Computed values

r2SCAN+rVV10 run on orthorhombic TaTiB3 (Cmcm, no. 63), partner: Cu(001) finished: interfacial adhesion work W_adh with Cu(001) at the r²SCAN+rVV10 level = 4.04 J m⁻², wetting ratio Wad/2γ with Cu(001) (r²SCAN+rVV10) = 0.99, γ_int with Cu(001) (r²SCAN+rVV10) = 2.34 J m⁻²